Calculated properties

Task: estimate the r2SCAN shifted to the HSE06 gap result for cubic Ba₂HfO₆Pt [Fm3̄m].
Answer: static refractive index n(0) 2.20, ε_∞ 4.84, refractive index at 589 nm 2.26, Abbe number 27, absorption threshold for vertical transitions at α = 1 μm⁻¹ 3.71 eV and calculated offset of the absorption onset above the band gap 0.26 eV